According to r²SCAN+rVV10, H₃PO₄ (orthophosphoric acid) (No. 14) has a volume of the unit cell (32 atoms) of 302.1 Å³ and a volume per atom of 9.440 Å³.
According to PET-OMat-S (machine-learned potential), K₂CdSbH (No. 11) has a volume of the unit cell (10 atoms) of 298.6 Å³ and a volume per atom of 29.86 Å³.
According to r²SCAN+rVV10, Li₂SbTe₉ (No. 164) has a volume of the unit cell (Z = 1) of 357.6 Å³.
According to DFT (r2SCAN), HfWC2 (P63/mmc) has a volume of the unit cell of 89.44 Å³ and a number of atoms in the cell of 8.
According to DFT (PBEsol), TiTaPt₂AlCu₃ (No. 25) has a volume of the unit cell of 112.8 Å³, a number of formula units Z of 1 and a volume per atom of 14.10 Å³.
According to DFT (PBEsol), TaSi4C5 (P3m1) has a volume of the unit cell (10 atoms) of 110.7 Å³.
At the PET-OMat-S+D3(BJ) (machine-learned potential) level, Mg₂HgZn₅S₈ (No. 156) shows a volume of the unit cell (16 atoms) of 334.0 Å³.
According to DFT (PBEsol), InGaAlSb3 (C2221) has a volume of the unit cell (Z = 4) of 734.9 Å³.